compound, space group, method, remark, magnetic moment [μB/formula unit]
beryllium cobalt chromium oxide BeCoCrO4, "Pnma, #62", PBE+U, another spin order may be lower, 3.00